Computed values

formula	space group	system	theory	result
Lu3O	P63/mcm	on the lattice of Sc3O	SevenNet-0 (machine-learned potential)	bulk modulus 170 GPa
Cu₂PuBr₆	P2₁/c	-	r²SCAN+rVV10	net magnetic moment 0.4 μB per atom
LaZn₃As₃	Pnma	magnesium substituting for lanthanum	r²SCAN with HSE06 band edges	transition level above valence band (0/-1) 0.01 eV; transition level below conduction band (0/-1) 0.44 eV
CoSnTeO₆	P3̄1c	-	r²SCAN+U	energy above hull 63 meV/atom; density 6.35 g/cm³; formation energy with spin-orbit coupling -1.421 eV/atom
Ta₆W	R3̄	-	DFT (r2SCAN)	reflectance (450 nm) 45 %; reflectance (550 nm) 43 %; reflectance (633 nm) 45 %; reflectance (650 nm) 47 %
La₂MgZnTe₅	Cmc2₁	zirconium substituting for lanthanum, 4a site at (0, 0.13, 0.38)	r²SCAN+rVV10 with HSE06 band edges	transition level above valence band (+1/0) 0.98 eV; transition level below conduction band (+1/0) 0.39 eV
Ba₃MgMo₂O₉	C2	-	r²SCAN+U and HSE06	highest polar longitudinal frequency 777 cm-1
Bi₃SbSe₄Te₂	Cm	-	optB86b-vdW	mean electron effective mass 0.18 electron masses
CaMgIn₂	Fm3̄m	300 K	DFT (r2SCAN)	frequency below which heat is carried (50%) 47 cm-1; frequency below which heat is carried (90%) 85 cm-1
Sc3InSe6	R3	-	DFT (r2SCAN)	formation energy -1.6 eV per atom
RaMn(CO₃)F₂	P6₃/m	-	r²SCAN+U	mean spins with what they induce (Mn) 5 μB
IrNiCu	P3m1	-	DFT (PBEsol)	lowest optical phonon at the zone centre (negative if imaginary) 105.6 cm⁻¹
Sc3MgCu4	Im-3m	-	DFT (r2SCAN)	bulk modulus 90 GPa
Sr3Ca3TiS8	R-3m	at 600 K	r²SCAN+rVV10	lattice thermal conductivity (a) 1.9 W/(m K); lattice thermal conductivity (b) 1.9 W/(m K); lattice thermal conductivity (c) 2.3 W/(m K)
Co₅PdNi₂	R3m	-	SevenNet-l3i5 (machine-learned potential)	elastic constant C44 56.83 GPa; Poisson's ratio (Hill average) 0.322; longitudinal speed of sound in a polycrystal 5.383 km/s; transverse speed of sound in a polycrystal 2.760 km/s; elastic Debye temperature 406.8 K
orthorhombic VO(SO₄)·5H₂O	-	-	r²SCAN+U+rVV10	quadrupole coupling size (S) 2.14 MHz; highest NQR line (S) 1.17 MHz